Task: estimate the r²SCAN result for SrZn2P2 (space group I4/mmm).
Answer: unit cell volume 200.3 Å³ and number of atoms in the cell 10

Q: What does GGA-PBEsol give for orthorhombic RhMn5 (space group Cmmm)?
A: The unit cell volume (12 atoms) is 136.9 Å³.

Task: estimate the r²SCAN+rVV10 result for rhombohedral Ag3LaSe3 (space group R-3).
Answer: cell volume (hexagonal axes, 42 atoms) 1032 Å³

Q: What does HSE give for cubic RuKCs2H6 (space group Fm-3m)?
A: The unit cell volume is 713.5 Å³ and the number of atoms in the cell is 40.

Task: estimate the GGA-PBE result for hexagonal CoTi (space group P-6m2).
Answer: conventional cell volume (Z = 1) 27.20 Å³

Task: estimate the GGA-PBE result for ZrHfCN (space group R3m).
Answer: volume of the conventional unit cell (hexagonal axes) 148.5 Å³ and number of formula units Z 3

Q: What does r²SCAN give for monoclinic Al4Mg2B2O11 (space group C2/c)?
A: The unit-cell volume (Z = 4) is 684.8 Å³.

Q: What does HISS+SOC give for monoclinic GaAl2Ir2La2 (space group C2/m)?
A: The volume of the conventional unit cell (14 atoms) is 289.8 Å³.

Q: What does HSE give for Ag2MgSiTe4 (space group I-42m)?
A: The cell volume (Z = 2) is 502.6 Å³ and the volume per atom is 31.41 Å³.

Task: estimate the SCAN+rVV10 result for Ca2SF2 (space group P-3m1).
Answer: volume of the unit cell 85.70 Å³ and number of formula units Z 1

Task: estimate the PET-OMat-S (machine-learned potential) result for tetragonal Cu2PtMn (space group P4/mmm).
Answer: unit cell volume 53.88 Å³ and number of atoms in the cell 4

Task: estimate the r²SCAN+D4 result for trigonal HfAsI (space group P3m1).
Answer: cell volume 87.48 Å³ and number of atoms in the cell 3

Q: What does r²SCAN+U give for Ti2VF9 (space group P2/m)?
A: The unit cell volume (Z = 1) is 196.6 Å³.

Task: estimate the RPBE result for wurtzite InN (space group P6_3mc).
Answer: conventional cell volume 65.95 Å³ and number of formula units Z 2

Q: What does r²SCAN+rVV10 give for tetragonal La5ON4 (space group I4/m)?
A: The cell volume V is 362.6 Å³, the number of formula units Z is 2 and the volume per atom is 18.13 Å³.

Q: What does PET-OMat-S (machine-learned potential) give for ScAgSe2 (space group P2/m)?
A: The unit cell volume is 194.2 Å³ and the number of atoms in the cell is 8.

Task: estimate the r²SCAN result for orthorhombic Ti3O3N2 (space group Cmc2_1).
Answer: volume of the unit cell (32 atoms) 367.7 Å³

Q: What does r²SCAN+rVV10 give for monoclinic C7H10Cl2F6N3O4P3 (space group P2_1)?
A: The volume of the conventional unit cell (Z = 2) is 768.6 Å³ and the volume per atom is 10.98 Å³.

Q: What does HSE give for cubic TaHf3As (space group Pm-3m)?
A: The volume of the unit cell (5 atoms) is 115.4 Å³.

Q: What does r²SCAN+U give for orthorhombic VO2 (space group Cmcm)?
A: The cell volume V (36 atoms) is 659.2 Å³ and the volume per atom is 18.31 Å³.

Q: What does SevenNet-l3i5 (machine-learned potential) give for rhombohedral HgPd4O8 (space group R-3m)?
A: The unit cell volume (hexagonal axes, 39 atoms) is 599.7 Å³.

Q: What does GGA-PBEsol give for cubic AgNi4Zr (space group F-43m)?
A: The cell volume is 306.7 Å³ and the number of atoms in the cell is 24.

Q: What does SevenNet-0 (machine-learned potential) give for tetragonal Al4PdSi (space group I4_1/amd)?
A: The unit cell volume (24 atoms) is 426.1 Å³.

Task: estimate the PET-OMAD-S (machine-learned potential) result for monoclinic SnAuCu4 (space group C2).
Answer: unit cell volume (12 atoms) 167.6 Å³